Computed values

Task: estimate the r2SCAN+U+rVV10 result for CuTa$_2$O$_6$ [P4$_2$/mnm].
Answer: unit cell volume (Z = 2) 203.2 Å³

Task: estimate the revTPSS result for BaRuCuGe$_2$ [I-4m2].
Answer: unit cell volume 207.1 Å³ and number of formula units Z 2

Q: What does r2SCAN+U give for bixbyite-type Fe$_2$O$_3$?
A: The unit cell volume is 836.0 Å³ and the number of formula units Z is 16.

Task: estimate the DFT-r2SCAN result for NaPdSn [Pnma].
Answer: unit cell volume (12 atoms) 261.0 Å³ and volume per atom 21.75 Å³

Q: What does DFT-r2SCAN give for La$_2$MgNi$_2$ [P4/mbm]?
A: The unit cell volume is 226.6 Å³, the number of atoms in the cell is 10 and the volume per atom is 22.66 Å³.

Task: estimate the DFT-r2SCAN result for MgNi$_2$Sb [Fm-3m].
Answer: unit cell volume (Z = 4) 228.1 Å³

Task: estimate the DFT-r2SCAN result for Co$_3$Ni$_2$Pt$_2$ [C2/m].
Answer: unit cell volume (14 atoms) 170.5 Å³

Q: What does PET-OMAD-S (machine-learned potential) give for Ta$_2$Nb$_3$C$_5$ [Immm]?
A: The unit cell volume is 219.9 Å³, the number of atoms in the cell is 20 and the volume per atom is 10.99 Å³.

Task: estimate the DFT-PBEsol result for Y$_2$AuAg$_3$ [P4mm].
Answer: unit cell volume 122.6 Å³, number of formula units Z 1 and volume per atom 20.43 Å³

Q: What does DFT-PBEsol give for Ca$_3$S$_2$BrCl [Cm]?
A: The unit cell volume is 372.7 Å³, the number of formula units Z is 2 and the volume per atom is 26.62 Å³.

Q: What does DFT-r2SCAN give for Ti$_2$TaGe$_2$C$_2$ [R-3m]?
A: The unit cell volume (hexagonal axes) is 280.8 Å³ and the number of formula units Z is 3.

Task: estimate the DFT-PBEsol result for Co$_2$SiGe [Cm].
Answer: unit cell volume 194.3 Å³ and number of formula units Z 4